- monoclinic Cs₄HCl₂F (P2/m): r2SCAN+rVV10 mean Bader basin volume V_Bader of Cs 39.0 Å³, mean Bader basin volume V_Bader of H 19.5 Å³, mean Bader basin volume V_Bader of Cl 38.1 Å³, mean Bader basin volume V_Bader of F 19.4 Å³
- monoclinic europium orthosilicate: DFT-r2SCAN mean Bader basin volume V_Bader of Eu 17.8 Å³, mean Bader basin volume V_Bader of Si 2.8 Å³, mean Bader basin volume V_Bader of O 14.6 Å³
- orthorhombic Rb₃U₂O₇ (Cmcm): r2SCAN+U mean Bader basin volume V_Bader of Rb 24.8 Å³, mean Bader basin volume V_Bader of U 14.8 Å³, mean Bader basin volume V_Bader of O 15.6 Å³
- tetragonal CuMg₃₀AlO₃₂ (P4/mmm): DFT-r2SCAN mean Bader basin volume V_Bader of Cu 10.5 Å³, mean Bader basin volume V_Bader of Mg 4.5 Å³, mean Bader basin volume V_Bader of Al 3.3 Å³, mean Bader basin volume V_Bader of O 14.0 Å³
- NaPd2S3 (P-3m1): DFT-r2SCAN mean Bader basin volume V_Bader of Na 10.5 Å³, mean Bader basin volume V_Bader of Pd 18.3 Å³, mean Bader basin volume V_Bader of S 25.1 Å³
- tetragonal Sr₂Rh₃CuSb₄ (P4̄m2): DFT-r2SCAN mean Bader basin volume V_Bader of Sr 18.9 Å³, mean Bader basin volume V_Bader of Rh 22.4 Å³, mean Bader basin volume V_Bader of Cu 16.4 Å³, mean Bader basin volume V_Bader of Sb 25.2 Å³
- orthorhombic LaCuGa₂ (Cmcm): DFT-r2SCAN mean Bader basin volume V_Bader of La 21.8 Å³, mean Bader basin volume V_Bader of Cu 17.2 Å³, mean Bader basin volume V_Bader of Ga 19.8 Å³
- tetragonal NaPbRhF₆ (P4₂nm): DFT-r2SCAN mean Bader basin volume V_Bader of Na 8.7 Å³, mean Bader basin volume V_Bader of Pb 22.3 Å³, mean Bader basin volume V_Bader of Rh 12.2 Å³, mean Bader basin volume V_Bader of F 16.1 Å³
- tetragonal LaYS₂ (P4/mmm): DFT-r2SCAN mean Bader basin volume V_Bader of La 21.2 Å³, mean Bader basin volume V_Bader of Y 16.7 Å³, mean Bader basin volume V_Bader of S 27.9 Å³
- monoclinic YAg₂Au₈ (C2/m): DFT-r2SCAN mean Bader basin volume V_Bader of Y 13.2 Å³, mean Bader basin volume V_Bader of Ag 15.8 Å³, mean Bader basin volume V_Bader of Au 19.5 Å³
- TlNpTaO6 (Imma): r2SCAN+U mean Bader basin volume V_Bader of Tl 35.3 Å³, mean Bader basin volume V_Bader of Np 14.0 Å³, mean Bader basin volume V_Bader of Ta 9.0 Å³, mean Bader basin volume V_Bader of O 15.6 Å³
- monoclinic LiTlBiCl₅ (C2/c): r2SCAN+rVV10 mean Bader basin volume V_Bader of Li 3.7 Å³, mean Bader basin volume V_Bader of Tl 32.9 Å³, mean Bader basin volume V_Bader of Bi 20.2 Å³, mean Bader basin volume V_Bader of Cl 34.6 Å³
- CaCuScTe3 (C2/m): r2SCAN+rVV10 mean Bader basin volume V_Bader of Ca 14.6 Å³, mean Bader basin volume V_Bader of Cu 16.9 Å³, mean Bader basin volume V_Bader of Sc 11.8 Å³, mean Bader basin volume V_Bader of Te 39.1 Å³
- monoclinic La₂ZnIn₃ (Cm): DFT-r2SCAN mean Bader basin volume V_Bader of La 25.7 Å³, mean Bader basin volume V_Bader of Zn 21.9 Å³, mean Bader basin volume V_Bader of In 29.3 Å³
- hexagonal DyPtP (P6̄m2): DFT-r2SCAN mean Bader basin volume V_Bader of Dy 15.4 Å³, mean Bader basin volume V_Bader of Pt 22.7 Å³, mean Bader basin volume V_Bader of P 18.6 Å³
- monoclinic Y₂Pt₃Ga₉ (C2/c): DFT-r2SCAN mean Bader basin volume V_Bader of Y 15.6 Å³, mean Bader basin volume V_Bader of Pt 22.9 Å³, mean Bader basin volume V_Bader of Ga 15.4 Å³
- monoclinic MgMnF₄ (C2/c): r2SCAN+U mean Bader basin volume V_Bader of Mg 4.6 Å³, mean Bader basin volume V_Bader of Mn 10.1 Å³, mean Bader basin volume V_Bader of F 13.5 Å³
- anti-Ruddlesden–Popper Ca₄Bi₂O: r2SCAN+rVV10 mean Bader basin volume V_Bader of Ca 14.6 Å³, mean Bader basin volume V_Bader of Bi 53.8 Å³, mean Bader basin volume V_Bader of O 16.7 Å³
- orthorhombic EuZrS₃ (Pnma): DFT-r2SCAN mean Bader basin volume V_Bader of Eu 19.3 Å³, mean Bader basin volume V_Bader of Zr 12.5 Å³, mean Bader basin volume V_Bader of S 26.4 Å³
- orthorhombic ZrTiAl (Cmcm): DFT-r2SCAN mean Bader basin volume V_Bader of Zr 18.5 Å³, mean Bader basin volume V_Bader of Ti 15.1 Å³, mean Bader basin volume V_Bader of Al 22.3 Å³
- Be2Br3Cl (Cm): r2SCAN+rVV10 mean Bader basin volume V_Bader of Be 2.0 Å³, mean Bader basin volume V_Bader of Br 38.2 Å³, mean Bader basin volume V_Bader of Cl 33.0 Å³
- trigonal SrInSnH (P3m1): r2SCAN+rVV10 mean Bader basin volume V_Bader of Sr 21.0 Å³, mean Bader basin volume V_Bader of In 26.6 Å³, mean Bader basin volume V_Bader of Sn 39.1 Å³, mean Bader basin volume V_Bader of H 10.5 Å³
- C4H9ClN2 (C2/c): r2SCAN+rVV10 mean Bader basin volume V_Bader of C 8.6 Å³, mean Bader basin volume V_Bader of H 4.7 Å³, mean Bader basin volume V_Bader of N 16.6 Å³, mean Bader basin volume V_Bader of Cl 32.3 Å³
- monoclinic YPdSi₃ (P2/m): DFT-r2SCAN mean Bader basin volume V_Bader of Y 15.2 Å³, mean Bader basin volume V_Bader of Pd 20.9 Å³, mean Bader basin volume V_Bader of Si 17.7 Å³